| Formula | Symmetry | Theory | Result |
|---|---|---|---|
| Ni4Cu3Zn2 | #12 | DFT-r2SCAN | nearest-neighbour spacing d(Cu–Cu) 2.46 Å; nearest-neighbour spacing d(Ni–Ni) 2.47 Å; first-neighbor distance r(Ni–Cu) 2.48 Å; first-neighbor distance r(Ni–Zn) 2.49 Å |
| PdRhTe3 | #36 | DFT-r2SCAN | first-neighbor distance r(Rh–Te) 2.65 Å; first-neighbor distance r(Pd–Te) 2.68 Å |